Task: estimate the r²SCAN+U and HSE06 result for Cu8Fe2O21P4 [C2, No. 5] (remark: signs depend on the cell's orientation).
Answer: piezoelectric matrix element e34 (stress-charge form) -0.06 C/m2 and piezoelectric matrix element e36 (stress-charge form) 0.02 C/m2

Q: What does r²SCAN+U and HSE06 give for orthorhombic gallium ferrite (remark: signs depend on the cell's orientation)?
A: The piezoelectric matrix element e15 (stress-charge form) is -0.39 C/m2, the piezoelectric matrix element e24 (stress-charge form) is -0.09 C/m2, the piezoelectric matrix element e31 (stress-charge form) is -0.01 C/m2, the piezoelectric matrix element e32 (stress-charge form) is 0.40 C/m2 and the piezoelectric matrix element e33 (stress-charge form) is -0.63 C/m2.

Task: estimate the r2SCAN result for ScLa3O6 [Cmc2_1, No. 36] (remark: signs depend on the cell's orientation).
Answer: piezoelectric matrix element e15 (stress-charge form) 0.28 C/m2, piezoelectric matrix element e24 (stress-charge form) 0.29 C/m2, piezoelectric matrix element e31 (stress-charge form) -0.14 C/m2, piezoelectric matrix element e32 (stress-charge form) 0.04 C/m2 and piezoelectric matrix element e33 (stress-charge form) 0.19 C/m2

Q: What does r²SCAN+rVV10 and r²SCAN give for SiP2Se6 [R3, No. 146] (remark: signs depend on the cell's orientation)?
A: The piezoelectric matrix element e11 (stress-charge form) is 0.02 C/m2, the piezoelectric matrix element e14 (stress-charge form) is -0.04 C/m2, the piezoelectric matrix element e15 (stress-charge form) is 0.03 C/m2, the piezoelectric matrix element e22 (stress-charge form) is -0.15 C/m2, the piezoelectric matrix element e31 (stress-charge form) is -0.02 C/m2 and the piezoelectric matrix element e33 (stress-charge form) is 0.02 C/m2.

Task: estimate the r2SCAN result for Sc2Zn2O5 [R3m, No. 160] (remark: signs depend on the cell's orientation).
Answer: piezoelectric matrix element e15 (stress-charge form) -0.02 C/m2, piezoelectric matrix element e22 (stress-charge form) 0.02 C/m2, piezoelectric matrix element e31 (stress-charge form) -0.09 C/m2 and piezoelectric matrix element e33 (stress-charge form) 0.16 C/m2

Task: estimate the r²SCAN+rVV10 and r²SCAN result for ordered Mg0.5Hg0.5Se [Pmn2_1, No. 31] (remark: signs depend on the cell's orientation).
Answer: piezoelectric matrix element e15 (stress-charge form) -0.27 C/m2, piezoelectric matrix element e24 (stress-charge form) 0.31 C/m2, piezoelectric matrix element e31 (stress-charge form) -0.33 C/m2, piezoelectric matrix element e32 (stress-charge form) 0.30 C/m2 and piezoelectric matrix element e33 (stress-charge form) 0.13 C/m2

Task: estimate the r²SCAN+rVV10 and r²SCAN result for GaPTeSe3 [P1, No. 1] (remark: signs depend on the cell's orientation).
Answer: piezoelectric matrix element e11 (stress-charge form) 0.10 C/m2, piezoelectric matrix element e12 (stress-charge form) -0.05 C/m2, piezoelectric matrix element e13 (stress-charge form) -0.02 C/m2, piezoelectric matrix element e14 (stress-charge form) 0.13 C/m2, piezoelectric matrix element e15 (stress-charge form) 0.12 C/m2 and piezoelectric matrix element e16 (stress-charge form) 0.00 C/m2

Q: What does r²SCAN and PBEsol+U give for VTiCrSe4 [Cm, No. 8] (remark: signs depend on the cell's orientation)?
A: The piezoelectric matrix element e11 (stress-charge form) is 0.06 C/m2, the piezoelectric matrix element e12 (stress-charge form) is 0.18 C/m2, the piezoelectric matrix element e13 (stress-charge form) is 0.28 C/m2, the piezoelectric matrix element e15 (stress-charge form) is -0.07 C/m2, the piezoelectric matrix element e24 (stress-charge form) is 0.14 C/m2 and the piezoelectric matrix element e26 (stress-charge form) is 0.07 C/m2.

Q: What does r2SCAN give for Cu2C5NH4SBr [Pc, No. 7] (remark: signs depend on the cell's orientation)?
A: The piezoelectric matrix element e31 (stress-charge form) is -0.11 C/m2, the piezoelectric matrix element e32 (stress-charge form) is 0.14 C/m2, the piezoelectric matrix element e33 (stress-charge form) is 0.03 C/m2 and the piezoelectric matrix element e35 (stress-charge form) is 0.00 C/m2.